1. Mg8Ir2Bi (space group Cm): r²SCAN 5d orbital population per Ir atom (occupied states) 8.8, band center ε_5d − EF of occupied Ir states -2.08 eV, 6s orbital population per Bi atom (occupied states) 1.9, band center ε_6s − EF of occupied Bi states -11.73 eV, 6p orbital population per Bi atom (occupied states) 4.8, band center ε_6p − EF of occupied Bi states -3.36 eV